Calculated properties

Calculations on SrPd$_{9}$Sb$_{2}$P$_{3}$ (P6$_{3}$/mmc) with r²SCAN yield a total magnetic moment per formula unit of 0.00 μB. Calculations on NiPd$_{4}$ (I4/mmm) with r²SCAN yield a total magnetic moment of 2.16 μB/formula unit. With r²SCAN, we obtain for TiW7PdBi (P4/nmm) a net magnetic moment per f.u. of 0.00 μ_B. Calculations on HfTeO$_{4}$ (P2$_{1}$/c) with r²SCAN+D4 yield a total spin moment per formula unit of 0.00 μB. Calculations on LuScCu$_{4}$O$_{8}$ (I$\bar{4}$) with vdW-DF2 yield a total spin moment of 0.01 μB/formula unit. With r²SCAN, we obtain for Ca$_{9}$ReO$_{9}$ (P4/mmm) a total magnetic moment of 0.00 μB per formula unit. Calculations on calcium ferrite-type NaScTiO$_{4}$ with r²SCAN yield a total spin moment of 0.00 μB per formula unit. With r²SCAN+U, we obtain for KFe(CO$_{3}$)(PO$_{4}$) (P2$_{1}$) a total spin moment of 0.00 μB/formula unit. Calculations on Zr$_{2}$CuSi (P2$_{1}$/m) with r²SCAN yield a total spin moment of 0.4 μB per formula unit. Calculations on Mo$_{2}$Co$_{3}$ (R$\bar{3}$m) with PBEsol (remark: another spin order may be lower) yield a magnetic moment per formula unit of 3.47 μB. With PBEsol, we obtain for Mn2AlGa5 (C222) (remark: another spin order may be lower) a total magnetic moment of 3.79 μB/formula unit. Calculations on Ba$_{2}$Ag$_{3}$P$_{2}$I (R$\bar{3}$m) with PBE yield a magnetic moment per formula unit of 0.00 μB. With LDA, we obtain for TaCoIrNi (Pmmm) a total spin moment of 0.50 μB/formula unit. With HSE06, we obtain for In$_{2}$SiO$_{5}$ (Pnnm) a total magnetic moment of 0.00 μB/formula unit. Calculations on Na3TaBr2F6 (P-1) with r²SCAN+rVV10 yield a total moment μ$_{tot}$ of 0.00 μB per formula unit. Calculations on Fe3CrSb2(PO4)6 (R3) with r²SCAN+U yield a magnetic moment of 2.00 μB/formula unit. Calculations on CaCu2O2 (I41/amd) with r²SCAN+U+rVV10 yield a magnetic moment per formula unit of 0.00 μB. Calculations on MoO2(OH)2 (Fmm2) with r²SCAN yield a net moment per formula unit of 0.00 μB. With r²SCAN, we obtain for ReTc$_{3}$ (Pm$\bar{3}$m) a net magnetic moment of 0.00 μB/formula unit. With r²SCAN, we obtain for CoPt (Pnma) a net moment per formula unit of 2.44 μB. With r²SCAN, we obtain for Ca$_{7}$Ni$_{8}$Zn$_{6}$Ge$_{8}$ (Fm$\bar{3}$m) a net moment per formula unit of 0.00 μB. Calculations on RuWO5 (C2/c) with r²SCAN yield a net magnetic moment of 0.40 μB/formula unit. With r²SCAN, we obtain for MnAlP (Pnma) a total magnetic moment of 0.00 μB per formula unit. With r²SCAN, we obtain for trigonal TmAgTe2 (P3m1) (remark: 4f moments left out) a net magnetic moment of 0.00 μB per formula unit. Calculations on Cu$_{3}$Ga$_{3}$Se$_{4}$Br$_{4}$ (I222) with r²SCAN+D4 yield a total magnetic moment per formula unit of 0.00 μB. Calculations on Cu3Co4Ge2 (P-3m1) with HSE06 (remark: another spin order may be lower) yield a magnetic moment per formula unit of 7.69 μB. Calculations on Mg2Ni4C (I41/amd) with r²SCAN yield a magnetic moment per formula unit of 0.00 μB. Calculations on PtC$_{2}$O$_{4}$N$_{3}$H$_{8}$Cl$_{2}$ (P$\bar{1}$) with r²SCAN+rVV10 yield a net magnetic moment of 0.00 μB per formula unit. With r²SCAN, we obtain for Na3IrAu2Sn3 (P-62m) a total spin moment of 0.00 μB/formula unit. Calculations on K$_{2}$CuCl$_{5}$ (Pnma) with r²SCAN+rVV10 yield a magnetic moment of 0.00 μB per formula unit. With PBE+U, we obtain for GdOsB$_{4}$ (Pbam) (remark: other calculations of this phase find no net moment) a total magnetic moment of 7.01 μB/formula unit. Calculations on In2MnTi2S6 (C2/m) with HSE06 yield a magnetic moment of 5.00 μB/formula unit.